Simulation summary

r²SCAN+rVV10 with HSE06 band edges run on Sb2Te(0001) [P-3m1]/Bi2Se3O10(110) [C2/c] Schottky contact (remark: this method failed a lab check: a barrier's change between two metals on one substrate) finished: hole barrier = 3.19 eV